Calculated properties

Task: estimate the r2SCAN result for CaF2-type nickel disilicide.
Answer: magnetic moment per formula unit 0.00 μB